* R$\bar{3}$c AlF$_{3}$(01$\bar{1}$2)/Im$\bar{3}$m W(100) interface: r2SCAN+rVV10 (remark: an idealized interface; this method failed its lab check) ion-clamped inverse interfacial capacitance C$_{i}$⁻¹ -2.5 m²/F, excess equivalent oxide thickness Δt$_{eq}$ at fixed ionic positions -0.9 angstrom
* Ia$\bar{3}$ La$_{2}$O$_{3}$(110)/Fm$\bar{3}$m Pd(110) interface: r2SCAN+rVV10 (remark: an idealized interface; this method failed its lab check) ion-clamped inverse interfacial capacitance C$_{i}$⁻¹ -0.8 m²/F, excess equivalent oxide thickness Δt$_{eq}$ at fixed ionic positions -0.3 angstrom
* P42/nmc ZrO2(101) on Fm-3m Ir(111): r2SCAN+rVV10 (remark: an idealized interface; this method failed its lab check) ion-clamped inverse interfacial capacitance C$_{i}$⁻¹ -0.3 m²/F, excess equivalent oxide thickness Δt$_{eq}$ at fixed ionic positions -0.1 angstrom